| Crystal | Space group | Theory | E above hull [meV/atom] | Atomization energy per atom [eV/atom] | Electronic DOS g(EF) [per eV per atom] | γ_band [mJ/(mol K²)] | ρ_calc [g/cc] | Heat of formation with spin-orbit effects included [eV/atom] |
|---|---|---|---|---|---|---|---|---|
| orthorhombic Ir3Mn2Ti | Cmmm | r2SCAN | 21 | 6.07 | 0.35 | 4.86 | 14.15 | -0.641 |